First-principles data

Compound	Symmetry	Case	Functional	Remark	Result
MgBa₂SeO₆	Fm3̄m, No. 225	-	r2SCAN + spin-orbit coupling	-	split-off energy Δso 0.019 eV; VB spin splitting 0.00 meV; k-linear spin-splitting coefficient of the valence band 0.00 eV Å; conduction-band spin splitting 0.00 meV; conduction-band spin-splitting coefficient α 0.00 eV Å
Ca3TeO6	P21/c	O vacancy, site 4e at 0.17 0.18 0.45, in the growth that favours it most	r2SCAN with HSE06 band edges	further charges may be stable	E_f(q = +2, EF = E_VBM) -3.19 eV; E_f(q = +1, EF = E_VBM) -0.69 eV; E_f(q = 0, EF = E_VBM) 1.69 eV